Simulation summary

Ga2PSb (P-4m2, tetragonal) by PBE+D3 → volume of the conventional unit cell (4 atoms) 99.35 Å³
NbC (I4/mmm) by DFT (PBEsol) → volume of the conventional unit cell (4 atoms) 44.00 Å³, volume per atom 11.00 Å³
Na2Mn2AsSb (P4mm, tetragonal) by DFT (PBE) (remark: not the ground state) → volume of the conventional unit cell (6 atoms) 122.0 Å³, volume per atom 20.34 Å³
CsCrP2Se5S2 (C2) by r2SCAN+rVV10 → volume of the conventional unit cell 602.8 Å³, number of formula units Z 2, volume per atom 27.40 Å³
Fe2CoPd (P4/mmm, tetragonal) by EAM (force field) → volume of the conventional unit cell (Z = 1) 49.49 Å³, volume per atom 12.37 Å³
In3GaAs4 (P3m1) by DFT (r2SCAN) → volume of the conventional unit cell 216.7 Å³, number of formula units Z 1, volume per atom 27.08 Å³
BaSrAu4 (C2/m) by PET-OMat-S (machine-learned potential) → volume of the conventional unit cell (12 atoms) 335.6 Å³
Mg3In2Sn3 (Immm, orthorhombic) by PET-OMAD-S (machine-learned potential) → volume of the conventional unit cell 378.6 Å³, number of formula units Z 2
PbSiGe2 (P-4m2, tetragonal) by PET-OMAD-S (machine-learned potential) → volume of the conventional unit cell (4 atoms) 103.7 Å³
spessartine (Mn3Al2Si3O12) by r2SCAN+D3 (remark: D3 may have made this false) → volume of the conventional unit cell 1549 Å³, number of atoms in the cell 160
ScCr5Te9 (P-3, trigonal) by r2SCAN+rVV10 → volume of the conventional unit cell (Z = 2) 785.1 Å³
NbZnCu4 (F-43m, cubic) by r2SCAN+SOC → volume of the conventional unit cell 312.1 Å³, number of formula units Z 4